formula & symmetry & system & theory & remark & result \\
\hline
Ta5Mn4Co & P4/mmm & - & PET-OMat-S (machine-learned potential) & - & frequency of the lowest Γ-point optical mode (negative values denote imaginary frequencies) 49.76 cm-1 \\
Ho-Ni-In compound Ho$_{2}$Ni$_{2}$In & Cmmm, no. 65 & - & DFT-r2SCAN & - & plasma frequency 4.49 eV; r.m.s. Fermi speed 5.54 ×10⁵ m/s; ρ$_{0λ}$ product 14.2 ×10⁻¹⁶ Ω m²; minimum plasma frequency 2.83 eV; largest intraband plasma frequency 5.33 eV; product of resistivity and electron mean free path along the most favourable axis 10.1 ×10⁻¹⁶ Ω m² \\
HfSnTe4 & I-4 & - & DFT-PBEsol & - & formation energy from the elements -0.19 eV/atom \\
Nb-Mo-Co compound NbMoCo$_{6}$ & P$\bar{6}$m2, no. 187 & - & r²SCAN + spin-orbit coupling & - & Nb orbital moment for magnetization along the c axis -0.006 μ_B; orbital magnetic moment of niobium with spins along the a axis -0.004 μ_B \\
CaSi3F & P-3m1 & - & DFT-HSE06 & - & calculated minimum vertical gap between the valence and conduction bands 2.21 eV \\
indium uranium tin selenide In$_{2}$USnSe$_{4}$ & P2/m, no. 10 & - & r²SCAN+rVV10 & - & energy above the convex hull 134 meV/atom; crystal binding energy relative to isolated atoms 3.98 eV/atom; density ρ 6.48 g/cc; ΔE$_{f}$ with SOC -0.777 eV/atom \\
Mg2Ir5AlB2 & P4/mbm & - & DFT-r2SCAN & - & Al NQCC (absolute value) 3.99 MHz; highest nuclear quadrupole resonance frequency of aluminum 1.20 MHz; zz component of the B electric-field-gradient tensor in its principal axis system 0.27 ×10²¹ V/m²; B NQCC (absolute value) 0.269 MHz; highest nuclear quadrupole resonance frequency of boron 0.135 MHz \\
zincblende ZnS & F$\bar{4}$3m, no. 216 & +1% (111) biaxial strain, out-of-plane dimension fixed & PBEsol+D3 & - & total energy per atom referenced to zero strain 1.867 meV/atom; average in-plane normal stress (+ tensile, − compressive) 1.999 GPa \\
Fe4AgAl5 & P4/mmm & - & DFT-r2SCAN & - & Bader volume averaged over Fe sites 18.3 Å^3; Bader volume averaged over Ag sites 20.5 Å^3; Bader volume averaged over Al sites 7.3 Å^3 \\
Pt (111) (Fm$\bar{3}$m)/Cu$_{3}$Sn (100) (Pmmn) & - & - & r²SCAN+rVV10 & - & work of separation W$_{sep}$ 3.83 J m-2; shortest distance across the interface 2.63 Å; V$_{CPD}$ 1.12 eV \\
bismuth molybdenum oxide Bi$_{2}$MoO$_{6}$ & Cmce, no. 64 & - & r²SCAN + spin-orbit coupling & The undoped crystal's own electrons and holes change the coefficient by 10 μV/K or more up to 10¹⁹ per cm³ at 600 K and up to 10²⁰ at 900 K, and the second set's often at heavier doping and lower temperature too. Those values, of which some even have their sign reversed, hang on the gap, and on giving electrons and holes the same relaxation time. r2SCAN usually makes a gap too narrow & σ$_{aa}$/τ at zero doping and T = 300 K 0.0013 ×10¹⁸ per Ω m s; σ$_{aa}$/τ at zero doping and T = 600 K 0.35 ×10¹⁸ per Ω m s; σ$_{aa}$/τ at zero doping and T = 900 K 2.6 ×10¹⁸ per Ω m s; undoped electrical conductivity over relaxation time along the b axis at 300 K 0.00014 ×10¹⁸ per Ω m s; undoped electrical conductivity over relaxation time along the b axis at 600 K 0.025 ×10¹⁸ per Ω m s; undoped electrical conductivity over relaxation time along the b axis at 900 K 0.14 ×10¹⁸ per Ω m s \\
Sr-Mg-Ag compound SrMg$_{4}$Ag & Pmma, no. 51 & (101) face & DFT-r2SCAN & - & surface energy 0.73 J m-2 \\
Zr-Pt-Cu-Al compound Zr$_{3}$Pt$_{2}$CuAl$_{3}$ & P$\bar{6}$2m, no. 189 & - & DFT-r2SCAN & - & unscreened intraband plasma energy 2.45 eV; lowest bare plasma energy over all polarisations 1.43 eV; lowest plasmon energy ħω_pl 16.43 eV; Q$_{LSP}$ (−ε′/ε″) at 633 nm 0.07; total solar absorptance of an opaque surface 41 %; VLT (10 nm film) 19 % \\
Nb-W-Al compound NbWAl & Imma, no. 74 & - & DFT-r2SCAN & - & electronic density of states near the Fermi level (within about 0.4 eV) 0.608 states/eV per atom; highest zone-center phonon frequency of the computed cell 524.8 cm-1 \\
YAgSnTe3 & P21/m & (001) surface, 9.4 Å film & vdW-DF2 & - & surface ionization potential (IP) 5.46 eV \\
CuSi2P3 & Cc & P vacancy, site 4a at 0.12 0.08 0.37, in the growth that favours it most & r²SCAN with HSE06 band edges & further charges may be stable & defect formation energy at the valence band maximum (q = -1) 2.77 eV \\